## hexagonal gallium(II) sulfide, H<sub>i</sub>, in the growth that favours it most
r²SCAN+rVV10 with HSE06 band edges results
charge-state +1 formation energy (E<sub>F</sub> at the VB maximum): 0.83 eV
charge-state 0 formation energy (E<sub>F</sub> at the VB maximum): 2.29 eV
charge-state -1 formation energy (E<sub>F</sub> at the VB maximum): 3.18 eV

## CaPtAs2O8 in C2/m, +2% biaxial strain in the (001) plane
r2SCAN results
remark: doubtful: two programs disagree under PBEsol
minimum first-shell coordination distance d<sub>min</sub> of O: 1.643 Å

## TiGe<sub>3</sub>N<sub>4</sub>O<sub>2</sub> in P1
HSE06 results
direction-averaged hole mass m<sub>h</sub> (harmonic mean): 3.320 m_e
G<sub>Hill</sub>: 54.16 GPa
Hill Young's modulus E<sub>H</sub>: 135.7 GPa
highest zone-center phonon frequency of the computed cell: 920.6 cm^-1
formation energy referenced to the Cmc21 phases of Ge<sub>2</sub>N<sub>2</sub>O and Ti<sub>2</sub>N<sub>2</sub>O: 24.56 meV/atom
polycrystalline Poisson's ratio ν (Hill average): 0.253

## TiV<sub>3</sub>O<sub>8</sub> in P1
r²SCAN+U results
highest lattice vibrational frequency: 953 cm^-1
highest zone-center longitudinal optical phonon frequency: 946 cm^-1
average phonon frequency ⟨ω⟩: 404 cm^-1
Debye temperature from the mean phonon frequency: 774 K
maximum phonon gap: 11 cm^-1
ZPE: 75.0 meV/atom